formula & symmetry & functional & mean Bader basin volume (Ba) [Å³] & mean Bader basin volume (Rh) [Å³] & mean Bader basin volume (Pd) [Å³] & mean Bader basin volume (Pt) [Å³] \\
\hline
Ba6RhPd2Pt & R3 & r2SCAN meta-GGA & 35.2 & 43.4 & 44.5 & 44.6 \\